DFT results

crystal, symmetry, theory, result
Cu2ZnB2S5, P1, r²SCAN, cell volume (Z = 1) 150.9 Å³
SrSnP, P4/nmm, PET-MAD-S 1.6 (machine-learned potential), cell volume 171.6 Å³; number of formula units Z 2; volume per atom 28.60 Å³
fluorite-type PtSn2, -, GGA-PBEsol, cell volume (12 atoms) 269.9 Å³
PtPdSi2, Pmn21, GGA-PBE, cell volume (Z = 2) 121.7 Å³; volume per atom 15.21 Å³
Cu3Se2F2, P21/c, r²SCAN, cell volume (Z = 2) 238.4 Å³
Zr4NbN5, R-3m, WC, "cell volume (hexagonal axes, Z = 3) 349.1 Å³"
Mg3HgAg2, P4/mmm, r²SCAN, cell volume 112.3 Å³; number of atoms in the cell 6
BaMgSi, P4/nmm, GGA-PBE, cell volume 170.4 Å³; number of formula units Z 2; volume per atom 28.40 Å³
Pb2ZrO6, P-3m1, GGA-PBEsol, cell volume (Z = 1) 108.6 Å³
cubic CsHgCl3, Pm-3m, r²SCAN, cell volume 151.0 Å³; number of atoms in the cell 5
TiVO4, I41md, r2SCAN+U, cell volume (24 atoms) 243.1 Å³
AcFeN3, C2/m, r²SCAN, cell volume (Z = 4) 341.0 Å³
Zr2Ir2GaAl, P-6m2, r²SCAN, cell volume 102.5 Å³; number of formula units Z 1; volume per atom 17.08 Å³
Cs2NaTaSe4, I-42m, PET-OMat-S (machine-learned potential), cell volume (16 atoms) 592.0 Å³; volume per atom 37.00 Å³
GeO2 (germanium oxide), P213, MACE-MPA-0 (machine-learned potential), cell volume (Z = 8) 410.1 Å³
La3RhPd2In3, P-62m, r²SCAN, cell volume 215.5 Å³; number of formula units Z 1
KBiSTe, R3m, r²SCAN, cell volume (hexagonal axes) 383.7 Å³; number of atoms in the cell 12; volume per atom 31.97 Å³
CuCdVO4, Cmcm, r²SCAN, cell volume (28 atoms) 349.3 Å³; volume per atom 12.47 Å³
Co2ZnGe, Cmmm, DFT-LDA, cell volume 89.29 Å³; number of formula units Z 2; volume per atom 11.16 Å³
LiY2AgTe4, P3m1, r2SCAN+rVV10, cell volume 239.4 Å³; number of formula units Z 1; volume per atom 29.93 Å³
SrCu2O3, Cmmm, r2SCAN+rVV10, cell volume (Z = 2) 155.9 Å³; volume per atom 12.99 Å³
LiAlSe2 (lithium aluminum diselenide), Cm, MACE-MPA-0 (machine-learned potential), cell volume (8 atoms) 189.4 Å³
Ga3AlB2N6, P3m1, rev-vdW-DF2, cell volume (12 atoms) 116.8 Å³
ScInN2, P3m1, GGA-PBEsol, cell volume (4 atoms) 59.12 Å³